DFT results

At the r²SCAN level, P1 Sc1 Se1 (P4/nmm) shows an interband ε2 (0.5 eV) of 35, an interband ε2 (0.75 eV) of 6.5, an interband ε2 (1 eV) of 2.7, an interband ε2 (1.25 eV) of 2.3, an interband ε2 (1.5 eV) of 11 and an interband ε2 (2 eV) of 10.